First-principles data

| compound | symmetry | system | method | remark | result | measured |
|---|---|---|---|---|---|---|
| CF2Ho2 | - | film, in (11-20) orientation,, about 7 Å thick, with Er for the outermost Ho | GGA-PBEsol | - | EA 2.8 eV | - |
| SnGeS3 | - | sheet, +3% biaxial strain in its plane | r²SCAN | - | EA 3.8 eV | - |
| ordered Mg0.5Zn0.5Se | No. 160 | (11-20) facet, MgZnSe2-terminated, with MgZnSe2 beneath, from the bulk band edges | HSE | - | surface EA 3.7 eV | - |
| Ca4O6Pd | No. 167 | (10-11) facet, O-terminated, with 2 Ca beneath, from the bulk band edges | HSE | - | surface EA 1.3 eV | - |
| thallium(I) arsenate | No. 173 | (11-20) facet, Tl-terminated, with TlO beneath, from the bulk band edges | r²SCAN | - | surface EA 2.6 eV | - |
| BrN3Pr6S4 | No. 62 | (1 0 2) facet, S-terminated, with 2 Pr beneath, from the bulk band edges | r²SCAN | 4f levels left out | surface EA 3.0 eV | - |
| O13Sr5V3 | No. 176 | (10-11) facet, terminated by half a plane of O, with half a plane of Sr, O, half a plane of O and SrVO beneath, from the bulk band edges | r²SCAN | - | surface EA 4.3 eV | - |
| cuprite copper(I) oxide | - | (1 1 1) facet, O-terminated, with 4 Cu beneath, from the bulk band edges | r²SCAN | - | surface EA 4.1 eV | Cu2O (Pn-3m): surface electron affinity = 3.1 eV (approximate value) |